Computed values

According to DFT (r2SCAN), Sr3ZnAl4 [Pmmn, orthorhombic] has an average volume per atom of 28.1 Å^3/atom.
According to hybrid DFT (HSE06), ErCuW2O8 [P-1, triclinic] has an average volume per atom of 12.8 Å^3/atom.
At the DFT (r2SCAN) level, Pd3Cu6Au [P2_1/m, monoclinic] shows an average volume per atom of 13.2 Å^3/atom.
According to r2SCAN+U, Rb8Co3O8 [C2/m, monoclinic] has an average volume per atom of 23.5 Å^3/atom.
At the MACE-MPA-0 (machine-learned potential) level, Y2ScInN4 [P4/mmm, tetragonal] (biaxially strained by +3% in the (001) plane) shows an average volume per atom of 14.2 Å^3/atom.
At the r2SCAN+D3(BJ) level, InGaS3 [Cmc2_1, orthorhombic] ([100] axis strained uniaxially by -3%) shows an average volume per atom of 22.0 Å^3/atom.
At the PET-OMAD-S (machine-learned potential) level, Na4HClBr2 [P2/m, monoclinic] shows an average volume per atom of 22.6 Å^3/atom.
At the DFT (PBEsol) level, ZrMnCoGe [F-43m, cubic] shows an average volume per atom of 13.3 Å^3/atom.
At the r2SCAN+rVV10 level, Na2Po5 [C2/m, monoclinic] shows an average volume per atom of 35.7 Å^3/atom.
According to DFT (r2SCAN), BaAg2P4 [Fddd] has an average volume per atom of 23.1 Å^3/atom.
At the HSE06+D3 level, Sr2SeBr2 [C2/m, monoclinic] shows an average volume per atom of 34.7 Å^3/atom.
At the r2SCAN+rVV10 level, HgInAlTe4 [I-4, tetragonal] shows an average volume per atom of 33.4 Å^3/atom.
At the r2SCAN+U level, CrO(SO4) [Pnma] shows an average volume per atom of 11.2 Å^3/atom.
At the DFT (r2SCAN) level, Ra2AuInO4 [P4/mmm, tetragonal] (biaxially strained by +1.5% in the (110) plane) shows an average volume per atom of 19.5 Å^3/atom.
At the BLYP level, Heusler LiPd2Ge shows an average volume per atom of 14.9 Å^3/atom.
At the r2SCAN+U level, Au2Ti2O5 [P-1] (no spin) shows an average volume per atom of 13.4 Å^3/atom.